{"formula": "InIrSe₃(0001)", "sg": "#148", "case": "outermost layer half a plane of In, subsurface 3 Se", "xc": "r²SCAN+rVV10", "E_vac − EF [eV]": 4.95}
{"formula": "Cs₂HgSnSe₄", "sg": "#121", "xc": "DD-r²SCANH with spin-orbit coupling", "excess of the smallest direct bandgap over the fundamental bandgap at the DD-r2SCANH level [eV]": 0.02}
{"formula": "SrCu2GeP", "sg": "I4mm", "xc": "r²SCAN", "absolute value of the nuclear quadrupole coupling constant of copper [MHz]": 5.16, "maximum copper nuclear quadrupole resonance (NQR) frequency [MHz]": 2.66, "principal component of the electric field gradient at the germanium site [×10²¹ V/m²]": 11.1, "germanium electric field gradient (EFG) asymmetry parameter": 0.00, "absolute value of the nuclear quadrupole coupling constant of germanium [MHz]": 52.6, "maximum germanium nuclear quadrupole resonance (NQR) frequency [MHz]": 8.77}
{"formula": "Zn₃Be₂S₅", "sg": "#4", "xc": "ensemble Monte Carlo (on r²SCAN's valleys corrected by HSE06)", "electron drift velocity reduction from E_peak to 2E_peak [%]": 16, "electron peak velocity v_peak [10⁷ cm/s]": 1.19, "field required for 90% of maximum electron velocity [kV/cm]": 61, "longitudinal electron mobility (∥ E, Monte Carlo) [cm2/V·s]": 310, "mean electron energy ⟨E⟩ (F = 100 kV/cm) [eV]": 0.141, "electron v_avg from x = 0 to 50 nm under an applied field of 100 kV/cm [10⁷ cm/s]": 1.26}
{"formula": "HfCoRuIn", "sg": "F-43m", "xc": "r²SCAN", "Hf 5d contribution to N(EF) in states per eV per Hf atom": 0.098, "Co 3d contribution to N(EF) in states per eV per Co atom": 0.22, "Ru 4d contribution to N(EF) in states per eV per Ru atom": 0.17, "In 5s contribution to N(EF) in states per eV per In atom": 0.002, "In 5p contribution to N(EF) in states per eV per In atom": 0.042}
{"formula": "Ca₄Mn₂O₇", "sg": "#64", "xc": "r²SCAN+U and HSE06", "ν of the strongest IR band [cm-1]": 444, "integrated intensity of the strongest infrared absorption band [km/mol]": 1610, "total infrared intensity [km/mol]": 10251, "largest ωLO among the polar modes [cm-1]": 812}
{"formula": "Ti6WIr5", "sg": "Cmmm", "xc": "r²SCAN", "DOS at the Fermi level (SOC included) [per eV per atom]": 0.64, "cohesive energy with SOC [eV/atom]": 6.44}
{"formula": "GaAlTe₃", "sg": "#9", "case": "iron dopant on a gallium site", "xc": "r²SCAN+rVV10 with HSE06 band edges", "PL band width W(300 K) for electron capture by the 0 state [eV]": 0.21}
{"formula": "Ba₂LaZrO₆", "sg": "#12", "xc": "r²SCAN", "elastic constant C11 [GPa]": 170, "elastic constant C12 [GPa]": 61.1, "elastic constant C13 [GPa]": 84.1, "elastic constant C22 [GPa]": 165, "elastic constant C23 [GPa]": 78.3, "elastic constant C33 [GPa]": 170}
{"formula": "EuCuTeO₆", "sg": "#163", "xc": "r²SCAN", "principal component of the electric field gradient at the oxygen site [×10²¹ V/m²]": -10.0, "oxygen electric field gradient (EFG) asymmetry parameter": 0.79, "absolute value of the nuclear quadrupole coupling constant of oxygen [MHz]": 6.20, "maximum oxygen nuclear quadrupole resonance (NQR) frequency [MHz]": 1.70}
{"formula": "I41/amd TiO2(101) on Pnma K2SO4(010)", "xc": "r²SCAN+rVV10 with HSE06 band edges", "valence-band edge of TiO₂ above that of K₂SO₄ [eV]": 0.501, "conduction-band edge of TiO₂ above that of K₂SO₄ [eV]": -3.49}
{"formula": "Sr₄SSe₃", "sg": "#123", "xc": "HSE", "calculated E_gap [eV]": 3.13}
{"formula": "RbNTeO₃F₄", "sg": "#2", "xc": "r²SCAN", "mh* at 2° from [11̄0] [m0]": 5.2, "hole band mass in a direction inclined at 7° to [001] [m0]": 48}
{"formula": "AgBiCr₂O₈", "sg": "#82", "case": "oxygen vacancy, on the 8g position, fractional coordinates 0.12, 0.24, 0.42", "xc": "r²SCAN with HSE06 band edges", "remark": "further charges may be stable; By its imaginary polar vibration the perfect crystal would distort at 0 K, and these numbers are for the undistorted form", "(2+/+) defect level above the top of the valence band [eV]": 1.63, "(2+/+) defect level below the bottom of the conduction band [eV]": 0.91}
{"formula": "Li₂BaSi", "sg": "#59", "case": "positive charge carriers (holes)", "xc": "r²SCAN+SOC", "remark": "The undoped crystal's own electrons and holes change the coefficient by 10 μV/K or more up to 10²⁰ per cm³ at 300 K, up to 10²⁰ at 600 K and up to 10²⁰ at 900 K, and the second set's often at heavier doping and lower temperature too. Those values hang on the overlap, and on giving electrons and holes the same relaxation time. r2SCAN can close a real gap. HSE06 gives these bands no gap", "Seebeck coefficient at 900 K and a carrier concentration of 1e+18 cm⁻³ [μV K⁻¹]": 9, "Seebeck coefficient at 900 K and a carrier concentration of 1e+19 cm⁻³ [μV K⁻¹]": 11, "Seebeck coefficient at 900 K and a carrier concentration of 1e+20 cm⁻³ [μV K⁻¹]": 27, "Seebeck coefficient at 900 K and a carrier concentration of 1e+21 cm⁻³ [μV K⁻¹]": 56}
{"formula": "Mo₂SeS₃(0001)", "sg": "#187", "case": "outermost layer S, subsurface Mo, S, S, Mo, S and Se, from the bulk band edges", "xc": "HSE", "surface ionization energy [eV]": 5.65}